Simulation summary

* ordered Ta0.5Nb0.5Co3 [P4/mmm]: SCAN volume of the conventional unit cell 92.59 Å³, number of atoms in the cell 8
* gold rhodium sulfide (AuRhS2) [R-3m]: DFT-r2SCAN conventional cell volume (hexagonal axes, 12 atoms) 227.8 Å³, volume per atom 18.98 Å³